Simulation summary

BaCd3O4 (Cmmm)
functional: MACE-MPA-0 (machine-learned potential)
cell volume (16 atoms): 247.8 Å³

orthorhombic Sc<sub>6</sub>Pd<sub>3</sub>LiAg<sub>2</sub> (Immm)
functional: r2SCAN
cell volume V: 449.3 Å³
number of atoms in the cell: 24

rhombohedral CsTlBr<sub>3</sub> (R-3)
functional: r²SCAN+rVV10
unit cell volume (hexagonal axes, 30 atoms): 1148 Å³

LuRu2 (P63/mmc)
functional: r2SCAN
unit cell volume (12 atoms): 203.9 Å³

tetragonal TlHF<sub>2</sub> (I4/mcm)
functional: HSE06
cell volume (16 atoms): 259.7 Å³
volume per atom: 16.23 Å³

tetragonal Zr<sub>2</sub>Rh<sub>4</sub>Pt<sub>2</sub>B (I4/mmm)
functional: r2SCAN
volume of the conventional unit cell (Z = 2): 263.9 Å³

tetragonal Ni<sub>4</sub>AuSn<sub>3</sub> (P4/mmm)
functional: r2SCAN
unit cell volume: 119.7 Å³
number of atoms in the cell: 8

tetragonal NbNiGe (P4/nmm)
functional: SOGGA
volume of the unit cell (Z = 2): 83.50 Å³
volume per atom: 13.92 Å³

rhombohedral perovskite cesium germanium bromide
functional: r2SCAN
unit cell volume (hexagonal axes, 15 atoms): 550.6 Å³

trigonal In<sub>5</sub>AlP<sub>6</sub> (P3m1)
functional: HSE06
volume of the conventional unit cell (12 atoms): 297.4 Å³
volume per atom: 24.78 Å³

monoclinic In<sub>3</sub>GaSb<sub>3</sub>N (Pm)
functional: PBEsol
unit-cell volume (Z = 1): 217.3 Å³

monoclinic Ru<sub>4</sub>CoIr<sub>7</sub> (C2)
functional: CHGNet 0.3.0 (machine-learned potential)
cell volume (24 atoms): 336.6 Å³

Na2MnTlF7 (Ima2)
functional: PBE+U
unit cell volume (Z = 4): 678.0 Å³

orthorhombic Lu<sub>4</sub>PdGe<sub>8</sub> (Pmm2)
functional: PBE
volume of the unit cell: 262.0 Å³
number of formula units Z: 1
volume per atom: 20.15 Å³

Cs10MnGa9O20(OH)4 (P1)
functional: r²SCAN+rVV10
unit-cell volume (48 atoms): 812.2 Å³

orthorhombic HCoSe2 (No. 63)
functional: PBEsol
volume of the unit cell (16 atoms): 257.3 Å³

trigonal SrCu<sub>2</sub>SiS<sub>4</sub> (P3<sub>1</sub>21)
functional: r2SCAN
cell volume V (Z = 3): 477.8 Å³
volume per atom: 19.91 Å³

LaSn2NbO6 (P4/mmm)
functional: PBEsol
volume of the conventional unit cell: 161.2 Å³
number of formula units Z: 1

trigonal AlSi<sub>3</sub>C<sub>4</sub>H (P-3m1)
functional: r2SCAN
cell volume: 187.9 Å³
number of formula units Z: 2

monoclinic Sn<sub>4</sub>SSe<sub>2</sub>Te (C2/m)
functional: PBEsol
unit cell volume (16 atoms): 427.6 Å³

Ti7NbS8 (P-6m2)
functional: PET-MAD-S 1.6 (machine-learned potential)
volume of the unit cell (16 atoms): 240.4 Å³

cubic Ta<sub>3</sub>NbCo<sub>4</sub>Ge<sub>4</sub> (P-43m)
functional: PBEsol
volume of the conventional unit cell: 179.6 Å³
number of atoms in the cell: 12

monoclinic TaNO (C2/m)
functional: MACE-MPA-0 (machine-learned potential)
unit cell volume (24 atoms): 332.7 Å³

CuPtTe3 (R3m)
functional: PBE
volume of the conventional unit cell (hexagonal axes): 385.4 Å³
number of formula units Z: 3

orthorhombic Ba<sub>3</sub>SSe<sub>2</sub> (Immm)
functional: TM
volume of the conventional unit cell: 417.0 Å³
number of formula units Z: 2

LaHfNO2 (Pmma)
functional: r2SCAN
cell volume: 140.0 Å³
number of atoms in the cell: 10
volume per atom: 14.00 Å³

orthorhombic LaRhSi<sub>2</sub> (Cmcm)
functional: PET-OMat-S (machine-learned potential)
volume of the conventional unit cell (16 atoms): 310.9 Å³
volume per atom: 19.43 Å³

Hg3S2Se (Cmc21)
functional: r2SCAN
unit cell volume (24 atoms): 652.3 Å³

Cd5HgO6 (C2/m)
functional: MACE-MPA-0 (machine-learned potential)
unit cell volume: 333.2 Å³
number of atoms in the cell: 24

cubic Ni<sub>4</sub>Al<sub>3</sub>In<sub>5</sub> (P-43m)
functional: PBEsol
cell volume V (12 atoms): 211.2 Å³
volume per atom: 17.60 Å³

α-PbO2-type manganese(II) fluoride
functional: r²SCAN+U+rVV10
unit cell volume: 152.8 Å³
number of formula units Z: 4

rhombohedral NaDyO<sub>2</sub> (R-3m)
functional: SevenNet-0 (machine-learned potential)
unit cell volume (hexagonal axes, Z = 3): 170.9 Å³